compound & space group & case & functional & mean strain normal to the load axis [%] \\
\hline
tetragonal CdTeMoO6 & P-42_1m & +3% uniaxial strain along [110] & r2SCAN+rVV10 & -0.847 \\
tetragonal vanadium oxyphosphate (VPO5) & P4_2/mbc & -1% uniaxial strain along [001] & r2SCAN & 0.448 \\